Computed values

| crystal | space group | case | theory | remark | result |
|---|---|---|---|---|---|
| WBiNaTeO8 | I-4 | - | r2SCAN shifted to the HSE06 gap+SOC | - | threshold energy for direct absorption of 1 per micrometer 4.14 eV; theoretical offset of the absorption onset above the band gap 0.08 eV; threshold energy for direct absorption of 10 per micrometer 4.15 eV; 589 nm absorption coefficient due to k-conserving transitions 0.00 per μm; maximum theoretical PV efficiency for a 0.5-micrometer-thick absorber (direct absorption only) 0.0 % |
| Ge5Pb3C6 | Cm | - | r2SCAN+rVV10 | doubtful: it includes the strain energy of another functional's geometry | ΔE_f 0.69 eV/atom |
| Be2SnSiP4 | I-4 | - | DFT-r2SCAN | - | hole Fröhlich polaron binding energy 8 meV; Fröhlich polaron binding energy E_p (electron) 8 meV |
| La2Pt4In3 | Cmce | - | DFT-r2SCAN | - | zz component of the La electric-field-gradient tensor in its principal axis system 7.47 ×10²¹ V/m²; absolute value of eQV_zz/h at the lanthanum nucleus 37.2 MHz; position of the highest-frequency peak in the lanthanum NQR spectrum 7.82 MHz |
| Ta4SnC2P | P-6m2 | (11-20) surface, 8.1 Å film | DFT-HSE06 | - | theoretical E_g 0.00 eV |
| PrClF2 | P21/m | - | DFT-r2SCAN | - | compression modulus 49 GPa |
| C16H12N8Zn | C2/c | - | DFT-HSE06 | - | theoretical lowest direct bandgap 4.85 eV; bandgap calculated with spin–orbit coupling (SOC) 4.85 eV |
| delafossite AgScO2 | R-3m | N on O's site | r2SCAN with HSE06 band edges | - | photoluminescence linewidth at 300 K for recombination of a conduction-band electron with the defect in charge state 0 0.53 eV |
| B8O | C2/m | - | DFT-r2SCAN | - | m_h at 25° to the (001) plane normal 0.38 m_e; effective hole mass 6° away from the [10−1] direction 0.72 m_e; b-axis hole effective mass 0.80 m_e |
| FeSbF4 | C2/m | - | r2SCAN+U shifted to the HSE06 gap | - | high-frequency dielectric constant 35.0; real part of the complex refractive index at 589 nm 1.96; long-wavelength birefringence 8.002; Δn at 589 nm 0.395; threshold energy for direct absorption of 1 per micrometer 0.19 eV; theoretical offset of the absorption onset above the band gap 0.00 eV |
| Cm(SO4)F | Pnma | - | DFT-r2SCAN | - | convex hull distance ΔE_hull 0.0 meV atom⁻¹; cohesive energy 5.33 eV/atom; volumetric mass density 5.98 g/cm³; total magnetic moment 0.00 μB per formula unit; formation energy with SOC -2.608 eV/atom |
| V2C | Pbcn | - | DFT-r2SCAN | - | unscreened Drude plasma energy 2.51 eV; unscreened plasma energy (minimum over polarisation directions) 2.07 eV; energy of the lowest plasmon mode 16.21 eV; α_s (opaque sample) 41 %; luminous transmittance of a 10 nm thick film 18 %; bandwidth of hyperbolic dispersion 0.00 eV |
| Al3CoTi12 | P4/mmm | - | DFT-r2SCAN | - | ΔE_f -0.18 eV/atom |
| Ga6Ru5Ni | Immm | - | DFT-r2SCAN | - | average QTAIM atomic volume of Ni 12.3 Å3; average QTAIM atomic volume of Ru 16.3 Å3; average QTAIM atomic volume of Ga 11.0 Å3 |
| ordered In0.5Ga0.5O | R-3m | evaluated at temperature T = 300 K | DFT-r2SCAN | - | median free path of the heat carriers 40 nm; median heat-carrier speed 3.2 km/s; median heat-carrier lifetime 11 ps |
| In2YKI6 | R3 | - | DFT-HSE06 | - | ΔE_f -1.26 eV/atom |
| Cu4IrTi | F-43m | +2.4% equibiaxial strain in (001) | DFT (LDA) | - | N(E) within ~0.2 eV of E_F 0.813 states/eV per atom; elastic strain energy 15.25 meV atom⁻¹; average of the two in-plane principal stresses (tension taken as positive) 8.221 GPa |
| RhMo3V4 | Pmmm | - | DFT-r2SCAN | - | Drude plasma energy ħΩ_p 4.85 eV; root-mean-square Fermi velocity 4.55 ×10⁵ m/s; bulk resistivity × electron mean free path 10.6 ×10⁻¹⁶ Ω m²; min. plasma freq. 4.65 eV; maximum plasma frequency 5.07 eV; resistivity–mean free path product along the best axis 10.0 ×10⁻¹⁶ Ω m² |
| InYS2 | R-3m | at the lattice parameters of ScInS2 | DFT-PBEsol | - | lowest zone-centre optic mode frequency (negative when imaginary) 67.00 cm-1 |
| C28H26N4O8 | P-1 | - | r2SCAN+rVV10 shifted to the HSE06 gap | - | threshold energy for direct absorption of 1 per micrometer 4.26 eV; theoretical offset of the absorption onset above the band gap 0.05 eV; threshold energy for direct absorption of 10 per micrometer 4.77 eV; 589 nm absorption coefficient due to k-conserving transitions 0.00 per μm; maximum theoretical PV efficiency for a 0.5-micrometer-thick absorber (direct absorption only) 0.0 % |
| CsCl-type AlPd | - | Hg dopant on an Al site (Hg_Al), site fraction 1/16 | DFT-r2SCAN | - | lattice parameter along the a axis 3.069 Å; mean dopant-site bond length (CN = 8) 2.788 Å; change in cell volume per atom 1.669 % |
| SnSe5 | C2/m | electron transport | HSE06+SOC | - | peak τ-scaled power factor σS²/τ at 300 K 8.9 ×10¹⁰ W/(m K² s); peak τ-scaled power factor σS²/τ at 600 K 28 ×10¹⁰ W/(m K² s); peak τ-scaled power factor σS²/τ at 900 K 51 ×10¹⁰ W/(m K² s) |
| MnCoNi4 | Pmm2 | - | DFT (LDA) | - | theoretical E_g 0.00 eV |
| BaB4S7 | Pmn21 | - | DFT-r2SCAN | - | upper-bound estimate of the polarization reversal barrier E_b 145 meV atom⁻¹; upper bound on the polar well depth 84.0 meV atom⁻¹; upper bound on the theoretical polarization switching field 56.7 MV/cm; total-energy difference E(nonpolar reference) − E(polar) 84.0 meV atom⁻¹ |